Simulation summary

1. BiAlSe₂ (bismuth aluminum selenide) [R-3m, #166]: r2SCAN+rVV10, from the Fermi surface average plasma frequency 4.59 eV
2. RbInTe₂ (rubidium indium telluride) [I4/mcm, #140]: HSE06+SOC intrinsic a-axis conductivity normalised by the relaxation time τ at 900 K 0.00025 ×10¹⁸ per Ω m s, intrinsic c-axis conductivity normalised by the relaxation time τ at 900 K 0.00037 ×10¹⁸ per Ω m s
3. Ca5Pt2Sn [I4/mcm]: r2SCAN spectral reflectance R(λ) at 450 nm 49 %, spectral reflectance R(λ) at 550 nm 49 %, spectral reflectance R(λ) at 633 nm 53 %, spectral reflectance R(λ) at 650 nm 52 %
4. HfMnAs (hafnium manganese arsenide) [Pnma, #62], (101)-oriented surface: r2SCAN E_vac − E_F 3.82 eV
5. Ta-Nb-Mo compound Ta₄Nb₃Mo₄ [C2/m, #12]: r2SCAN CIELAB lightness L* 81, CIELAB a* (+ red, − green) -1, CIELAB b* 2, colour coordinate C* (CIELAB) 2
6. GeS₄Sn₃ [Pm, #6], at 300 K: r2SCAN+rVV10 phonon frequency below which 50% of the heat is carried 43 cm-1, phonon frequency below which 90% of the heat is carried 106 cm-1
7. MnCoAl2 [P4/mmm]: r2SCAN (remark: metallic, and in good metals electrons carry most of the heat) κ_e at room temperature (Wiedemann–Franz, PBEsol) 74 W/(m K), ratio of bulk modulus to shear modulus 1.18, v_l 6.70 km s⁻¹, S-wave velocity V_S 4.22 km s⁻¹, mean sound speed 4.65 km s⁻¹, θ_D 598 K, minimum lattice thermal conductivity κ_min 1.6 W/(m K)
8. TaMo₂Si₆ (tantalum molybdenum silicide) [C222, #21]: r2SCAN elastic modulus c44 155 GPa, elastic modulus c55 162 GPa, elastic modulus c66 171 GPa
9. LaYMgAg [F-43m]: r2SCAN ħω_p (intraband, unscreened) 3.50 eV, energy of the lowest-lying plasmon 4.55 eV, width of the transparency window above the plasmon 0.00 eV, localised surface plasmon Q factor (−ε_1/ε_2) for 633 nm light 0.34, absorptance averaged over the solar spectrum in the opaque limit 43 %, fraction of daylight transmitted by a 10-nm-thick film 38 %
10. Ag2CdGeS4 [I-42m], (101) surface, ending in half a plane of Cd over S, from the bulk band edges: HSE06 E_vac − E_VBM 6.11 eV
11. LiScVCl₆ (lithium scandium vanadium chloride) [P-31c, #163]: r2SCAN+U formation energy -2.06 eV atom⁻¹
12. CN₄Ti₂ [Immm, #71], He interstitial defect (Heᵢ): r2SCAN (remark: in a cell of 14 atoms) binding energy of an extra helium atom to the host lattice -0.14 eV, relaxation volume Ω_rel of an interstitial helium atom 0.7 Å³
13. Pm-3m SmRh(100) on Fdd2 TiP2S6(110): r2SCAN+rVV10 with HSE06 band edges (remark: this method failed a lab check: a barrier's change between two metals on one substrate; 4f levels left out) barrier height Φ_Bn 0.47 eV, barrier height Φ_Bp 1.85 eV
14. Zr-Au-Bi compound Zr₆AuBi [Pm-3, #200]: r2SCAN d_NN(Zr–Zr) 2.71 angstrom, minimum Zr–Au interatomic distance 3.11 angstrom, minimum Zr–Bi interatomic distance 3.15 angstrom
15. skutterudite As₃Rh: rev-vdW-DF2 formation energy -0.41 eV atom⁻¹
16. Rh-Ga-Sn compound RhGa₂Sn [Cmcm, #63]: r2SCAN Rh-4d N(E_F) per eV per Rh atom 0.26, Ga-4s N(E_F) per eV per Ga atom 0.049, Ga-4p N(E_F) per eV per Ga atom 0.24, Sn-5s N(E_F) per eV per Sn atom 0.076, Sn-5p N(E_F) per eV per Sn atom 0.19